Computed values

* WMo6 [R-3m]: r²SCAN+D3(BJ) conventional cell volume (hexagonal axes) 325.2 Å³, number of formula units Z 3
* NbW2MoC4 [Cmm2]: LDA conventional cell volume (Z = 2) 166.8 Å³
* Cr7Si [I4/mmm]: r2SCAN conventional cell volume 179.7 Å³, number of atoms in the cell 16
* Y2SiS [R-3m]: r²SCAN+rVV10 conventional cell volume (hexagonal axes) 277.8 Å³, number of atoms in the cell 12
* La6As2PSb3 [C2/m]: HISS conventional cell volume (24 atoms) 764.6 Å³, volume per atom 31.86 Å³
* CoBe [Pm-3m]: r2SCAN conventional cell volume (Z = 1) 17.04 Å³, volume per atom 8.520 Å³
* HfPtMn [I4mm]: PBEsol conventional cell volume (6 atoms) 97.12 Å³, volume per atom 16.19 Å³
* HfTaTi2Se8 [C2/m]: rev-vdW-DF2 conventional cell volume (24 atoms) 537.5 Å³
* NaGaH4 [F-43m]: vdW-DF-cx conventional cell volume 325.3 Å³, number of formula units Z 4, volume per atom 13.55 Å³
* Pt5Al3 [Cmmm]: EAM (force field) (remark: doubtful: it relaxed to a cell whose proportions differ from the given one's by over 8%) conventional cell volume 240.8 Å³, number of formula units Z 2
* rhabdophane-type SmPO4: r2SCAN conventional cell volume (18 atoms) 269.8 Å³
* LuPd2Au2 [Cmmm]: r2SCAN conventional cell volume (20 atoms) 346.2 Å³
* NiAs-type TiSe: PBEsol conventional cell volume 65.94 Å³, number of atoms in the cell 4
* PdNiSn4 [P4/mmm]: r2SCAN conventional cell volume 128.4 Å³, number of atoms in the cell 6, volume per atom 21.40 Å³
* PbS2 [P63mc]: rev-vdW-DF2 (remark: doubtful: it relaxed to a cell whose proportions differ from the given one's by over 8%) conventional cell volume 142.4 Å³, number of atoms in the cell 6, volume per atom 23.73 Å³
* CoPt2Ni [Pmmm]: PBEsol conventional cell volume 51.49 Å³, number of atoms in the cell 4
* GdNi5 [P6/mmm]: PBEsol conventional cell volume 78.67 Å³, number of formula units Z 1
* ZrSiO4 [F-43m]: LDA conventional cell volume (24 atoms) 550.4 Å³, volume per atom 22.93 Å³
* ordered AlP0.5Sb0.5 [Cm]: PBE conventional cell volume (16 atoms) 401.1 Å³
* Ga4Al3P7 [R3m]: PET-MAD-S 1.6 (machine-learned potential) conventional cell volume (hexagonal axes) 854.8 Å³, number of atoms in the cell 42
* PtGe2 [Cmce]: MACE-MPA-0 (machine-learned potential) conventional cell volume 430.1 Å³, number of atoms in the cell 24, volume per atom 17.92 Å³
* Ag2ZnGeS4 [I-42m]: r2SCAN conventional cell volume 343.0 Å³, number of formula units Z 2
* Li2PaSn3Se6 [C2/m]: r²SCAN+rVV10 conventional cell volume 612.2 Å³, number of atoms in the cell 24, volume per atom 25.51 Å³
* CsCoI4 [P-1]: r²SCAN+U+rVV10 conventional cell volume (Z = 2) 499.3 Å³
* CaBeO2 [I-42d]: r²SCAN+rVV10 conventional cell volume (Z = 4) 160.0 Å³, volume per atom 10.00 Å³
* Ba3Ti2SnO9 [Cmmm]: rigid-ion Morse (force field) conventional cell volume (Z = 2) 396.6 Å³
* Ba2Cu2Cr2TeS5 [Pm]: SevenNet-0 (machine-learned potential) conventional cell volume 269.2 Å³, number of formula units Z 1
* LaLuTa2O8 [P2]: MACE-MPA-0 (machine-learned potential) conventional cell volume (Z = 1) 159.2 Å³
* MgZrN2 [I41/amd]: PBEsol conventional cell volume 180.5 Å³, number of atoms in the cell 16, volume per atom 11.28 Å³
* Si6GeC3Sn2 [Cm]: r2SCAN conventional cell volume (Z = 2) 417.6 Å³
* Te4AsP3S2 [Cm]: HSE06+D3(BJ) conventional cell volume 461.1 Å³, number of atoms in the cell 20
* Al3B2P4As [Cm]: r²SCAN+D3(BJ) conventional cell volume 336.7 Å³, number of formula units Z 2